Crystal; Space group; System; Functional; Remark; Result
cubic Pd4AuDy; F-43m; -; r²SCAN; -; "density of states within about 0.2 eV of the Fermi level 1.728 states/eV per atom; spin polarisation near the Fermi level -67.46 %; largest spin moment on one atom 4.903 μB"
Hf2Ti3Pt; R-3m; -; r2SCAN+SOC; -; density of states within about 0.2 eV of the Fermi level 1.224 states/eV per atom
tetragonal ordered Ta0.8Nb0.2C; I4/m; -; r2SCAN+SOC; -; density of states within about 0.2 eV of the Fermi level 0.311 states/eV per atom
rhombohedral Cu5Si; R32; using the Cu5Ge cell parameters; HSE; -; density of states within about 0.2 eV of the Fermi level 0.235 states/eV per atom
tetragonal CoHf4Si; I422; -; LAK; -; density of states within about 0.2 eV of the Fermi level 1.000 states/eV per atom
orthorhombic CuNiLa2Si4; Amm2; biaxially strained by -1.2% in the (001) plane; r²SCAN; -; "density of states within about 0.2 eV of the Fermi level 0.267 states/eV per atom; energy relative to the unstrained cell 3.020 meV/atom; mean in-plane stress, positive in tension -2.203 GPa"
ZrSe2; R3m; -; GFN1-xTB (tight binding); doubtful: it relaxed to a cell whose proportions differ from the given one's by over 8%; "density of states within about 0.2 eV of the Fermi level 1.321 states/eV per atom; mean Fermi velocity 0.422 10⁵ m/s"
hexagonal GaNi3Si2; P6/mmm; -; rSCAN; -; density of states within about 0.2 eV of the Fermi level 0.332 states/eV per atom